Within r²SCAN, skutterudite iridium triphosphide is found to have a vibrational free energy (50 K) of 59 meV/atom, a vibrational free energy (100 K) of 58 meV/atom, a vibrational free energy (200 K) of 50 meV/atom, a vibrational free energy (298 K) of 34 meV/atom, a vibrational free energy (600 K) of -53 meV/atom and a vibrational free energy (1000 K) of -225 meV/atom.
Within r²SCAN, Rb4La3PuO8 (space group R-3m) is found to have a mean electron effective mass of 0.97 m_e.